{"formula": "TiV2Au", "sg": "Ama2", "xc": "r2SCAN", "energy above the ground-state hull [meV per atom]": 14, "energy of cohesion [eV/atom]": 4.59, "electronic DOS g(EF) [per eV per atom]": 0.84, "γ_band [mJ/(mol K²)]": 7.88, "ρ [g/cm³]": 9.47, "heat of formation with spin-orbit effects included [eV/atom]": -0.261}
{"formula": "L10 TiIr", "case": "uniaxial strain ε = -1.6% along [110]", "xc": "PBEsol+DMFT", "linear specific heat coefficient γ [mJ/(mol K²)]": 5.578}
{"formula": "TmCuIn", "sg": "P6̄2m", "xc": "r2SCAN", "energy above the ground-state hull [meV per atom]": 0.0, "electronic DOS g(EF) [per eV per atom]": 0.34, "γ_band [mJ/(mol K²)]": 2.40, "ρ [g/cm³]": 9.57}
{"formula": "Pd2Sn", "xc": "r2SCAN", "ΔV/V on formation from the elements [%]": -12.2, "enthalpy of formation from the elements [kJ/mol]": -167.4, "formation energy relative to competing phases [kJ/mol]": -7.5}
{"formula": "Sc5Sb3S", "sg": "P63/mcm", "xc": "r2SCAN", "entropy of lattice vibrations at 50 K [J/(mol K)]": 25.2, "entropy of lattice vibrations at 100 K [J/(mol K)]": 93.6, "entropy of lattice vibrations at 200 K [J/(mol K)]": 211.5, "entropy of lattice vibrations at 298 K [J/(mol K)]": 293.4, "entropy of lattice vibrations at 600 K [J/(mol K)]": 444.6, "entropy of lattice vibrations at 1000 K [J/(mol K)]": 558.0}
{"formula": "Ti₃Sn₇O₂₀", "sg": "Cmmm", "xc": "r2SCAN", "entropy of lattice vibrations at 50 K [J/(mol K)]": 21, "entropy of lattice vibrations at 100 K [J/(mol K)]": 105, "entropy of lattice vibrations at 200 K [J/(mol K)]": 318, "entropy of lattice vibrations at 298 K [J/(mol K)]": 516, "entropy of lattice vibrations at 600 K [J/(mol K)]": 957, "entropy of lattice vibrations at 1000 K [J/(mol K)]": 1320}
{"formula": "TaCo2B", "sg": "P21/c", "xc": "r2SCAN", "energy above the ground-state hull [meV per atom]": 27, "energy of cohesion [eV/atom]": 6.33, "electronic DOS g(EF) [per eV per atom]": 0.34, "γ_band [mJ/(mol K²)]": 3.20, "ρ [g/cm³]": 12.04, "heat of formation with spin-orbit effects included [eV/atom]": -0.435}
{"formula": "Sc₂O", "sg": "I4₁/amd", "xc": "r2SCAN", "energy above the ground-state hull [meV per atom]": 0.0, "energy of cohesion [eV/atom]": 5.77, "electronic DOS g(EF) [per eV per atom]": 0.50, "γ_band [mJ/(mol K²)]": 3.57, "ρ [g/cm³]": 3.78}
{"formula": "GeSiSe3", "sg": "C2/m", "xc": "r²SCAN+rVV10", "heat capacity at 50 K and constant volume [J/(mol K)]": 42.5, "heat capacity at 100 K and constant volume [J/(mol K)]": 77.0, "heat capacity at 200 K and constant volume [J/(mol K)]": 105.0, "heat capacity at 298 K and constant volume [J/(mol K)]": 114.5, "heat capacity at 600 K and constant volume [J/(mol K)]": 122.0, "heat capacity at 1000 K and constant volume [J/(mol K)]": 123.5}
{"formula": "Ta₂Co₃NiSi₄", "sg": "P4̄m2", "xc": "PBEsol+DMFT", "linear specific heat coefficient γ [mJ/(mol K²)]": 22.77}
{"formula": "hexagonal ZnSe", "lab value": "ZnSe (F-43m): standard entropy 16.8 cal/(mol K) (298 K)", "xc": "LDA", "S at 298.15 K [J/(mol K)]": 71.14}
{"formula": "HfRuIrAl", "sg": "F4̄3m", "xc": "r2SCAN", "entropy of lattice vibrations at 50 K [J/(mol K)]": 7.2, "entropy of lattice vibrations at 100 K [J/(mol K)]": 32.8, "entropy of lattice vibrations at 200 K [J/(mol K)]": 82.4, "entropy of lattice vibrations at 298 K [J/(mol K)]": 117.6, "entropy of lattice vibrations at 600 K [J/(mol K)]": 184.4, "entropy of lattice vibrations at 1000 K [J/(mol K)]": 234.8}
{"formula": "ZrIrPtNi", "sg": "Pmmm", "xc": "PBEsol+DMFT", "linear specific heat coefficient γ [mJ/(mol K²)]": 13.716}
{"formula": "Ca₃La₂Au₂", "sg": "C2/m", "xc": "r2SCAN", "energy above the ground-state hull [meV per atom]": 47, "energy of cohesion [eV/atom]": 3.51, "electronic DOS g(EF) [per eV per atom]": 0.78, "γ_band [mJ/(mol K²)]": 12.81, "ρ [g/cm³]": 5.83, "heat of formation with spin-orbit effects included [eV/atom]": -0.531}
{"formula": "Sc₃Fe₂RuSi₃", "sg": "Amm2", "case": "(001)-plane biaxial strain: -3.6%", "xc": "PBEsol+DMFT", "linear specific heat coefficient γ [mJ/(mol K²)]": 15.192}
{"formula": "L12 NbRu₃", "sg": "Pm3̄m", "case": "uniaxial strain ε = -1.2% along [110]", "xc": "PBEsol+DMFT", "linear specific heat coefficient γ [mJ/(mol K²)]": 12.520}
{"formula": "Ta₇Fe₆B₈", "sg": "P6/m", "xc": "r2SCAN", "energy above the ground-state hull [meV per atom]": 44, "energy of cohesion [eV/atom]": 6.93, "electronic DOS g(EF) [per eV per atom]": 0.25, "γ_band [mJ/(mol K²)]": 12.2, "ρ [g/cm³]": 12.43, "heat of formation with spin-orbit effects included [eV/atom]": -0.589}
{"formula": "huntite-type GdAl₃(BO₃)₄", "xc": "r2SCAN", "heat capacity at 50 K and constant volume [J/(mol K)]": 22, "heat capacity at 100 K and constant volume [J/(mol K)]": 80, "heat capacity at 200 K and constant volume [J/(mol K)]": 206, "heat capacity at 298 K and constant volume [J/(mol K)]": 292, "heat capacity at 600 K and constant volume [J/(mol K)]": 414, "heat capacity at 1000 K and constant volume [J/(mol K)]": 462}
{"formula": "ScPd₂Pt", "sg": "P4/mmm", "xc": "r2SCAN", "energy above the ground-state hull [meV per atom]": 0.0, "energy of cohesion [eV/atom]": 5.44, "electronic DOS g(EF) [per eV per atom]": 0.60, "γ_band [mJ/(mol K²)]": 5.68, "ρ [g/cm³]": 11.97, "heat of formation with spin-orbit effects included [eV/atom]": -0.944}
{"formula": "Nd3Au3Sb4", "sg": "I-43d", "xc": "r²SCAN+rVV10", "heat capacity at 50 K and constant volume [J/(mol K)]": 127, "heat capacity at 100 K and constant volume [J/(mol K)]": 205, "heat capacity at 200 K and constant volume [J/(mol K)]": 237, "heat capacity at 298 K and constant volume [J/(mol K)]": 244, "heat capacity at 600 K and constant volume [J/(mol K)]": 248, "heat capacity at 1000 K and constant volume [J/(mol K)]": 249}
{"formula": "SrCu3P2", "sg": "C2/m", "xc": "r2SCAN", "energy above the ground-state hull [meV per atom]": 0.0, "energy of cohesion [eV/atom]": 3.93, "electronic DOS g(EF) [per eV per atom]": 0.20, "γ_band [mJ/(mol K²)]": 2.88, "ρ [g/cm³]": 5.86}
{"formula": "Zr₂TiNi₄As₄", "sg": "Pm", "xc": "r2SCAN", "energy above the ground-state hull [meV per atom]": 48, "energy of cohesion [eV/atom]": 5.00, "electronic DOS g(EF) [per eV per atom]": 0.22, "γ_band [mJ/(mol K²)]": 5.8, "ρ [g/cm³]": 7.39}
{"formula": "V₃Al", "sg": "Pm3̄n", "xc": "PBEsol+DMFT", "linear specific heat coefficient γ [mJ/(mol K²)]": 31.740}
{"formula": "La2Ir3CuGe4", "sg": "P-4m2", "xc": "r2SCAN", "energy above the ground-state hull [meV per atom]": 45, "energy of cohesion [eV/atom]": 5.62, "electronic DOS g(EF) [per eV per atom]": 0.51, "γ_band [mJ/(mol K²)]": 12.0, "ρ [g/cm³]": 10.7, "heat of formation with spin-orbit effects included [eV/atom]": -0.752}
{"formula": "anti-CdI2-type Ta₂C", "xc": "PBEsol+DMFT at 600 K with a fixed double counting", "minimum of the magnetic-ion character at the VBM and at the CBM (DMFT, 0 if gapless or if the gap is set by a wide band) [%]": 0.00, "electronic heat capacity coefficient by DMFT [mJ/(mol K²)]": 1.68}
{"formula": "CoNi₅As", "sg": "P4/mmm", "xc": "r2SCAN", "energy above the ground-state hull [meV per atom]": 65, "energy of cohesion [eV/atom]": 4.46, "electronic DOS g(EF) [per eV per atom]": 0.58, "γ_band [mJ/(mol K²)]": 9.59, "ρ [g/cm³]": 8.65}
{"formula": "Rh2CuZn", "sg": "P4/mmm", "xc": "r2SCAN", "energy above the ground-state hull [meV per atom]": 67, "energy of cohesion [eV/atom]": 4.21, "electronic DOS g(EF) [per eV per atom]": 0.77, "γ_band [mJ/(mol K²)]": 7.28, "ρ [g/cm³]": 10.67}
{"formula": "Sc₆HfS₈", "sg": "Fm3̄m", "xc": "r2SCAN", "energy above the ground-state hull [meV per atom]": 35, "energy of cohesion [eV/atom]": 5.71, "electronic DOS g(EF) [per eV per atom]": 0.48, "γ_band [mJ/(mol K²)]": 16.9, "ρ [g/cm³]": 4.20, "heat of formation with spin-orbit effects included [eV/atom]": -2.095}
{"formula": "WC-type TaAs", "xc": "PBEsol", "softest optical mode frequency at q = 0 (negative if unstable) [1/cm]": 248.9, "average linear CTE at room temperature [10⁻⁶/K]": 5.953, "thermodynamic Grüneisen parameter γth at room temperature": 1.443, "isobaric heat capacity at room temperature [J/(mol K)]": 46.92, "S at 298.15 K [J/(mol K)]": 60.62}
{"formula": "GaO", "sg": "Immm", "xc": "r2SCAN", "heat capacity at 50 K and constant volume [J/(mol K)]": 6.2, "heat capacity at 100 K and constant volume [J/(mol K)]": 17.0, "heat capacity at 200 K and constant volume [J/(mol K)]": 32.2, "heat capacity at 298 K and constant volume [J/(mol K)]": 39.8, "heat capacity at 600 K and constant volume [J/(mol K)]": 46.8, "heat capacity at 1000 K and constant volume [J/(mol K)]": 48.8}
{"formula": "PbSn2Se3", "sg": "P-3m1", "xc": "r²SCAN+rVV10", "energy above the ground-state hull [meV per atom]": 31, "energy of cohesion [eV/atom]": 3.53, "electronic DOS g(EF) [per eV per atom]": 0.008, "γ_band [mJ/(mol K²)]": 0.108, "ρ [g/cm³]": 6.86, "heat of formation with spin-orbit effects included [eV/atom]": -0.473}
{"formula": "ScTiN₂", "sg": "R3̄m", "xc": "r²SCAN, quasi-harmonic to first order, at constant pressure, with the electrons' part, if any", "r2SCAN isobaric heat capacity at room temperature [J/(mol K)]": 76.0}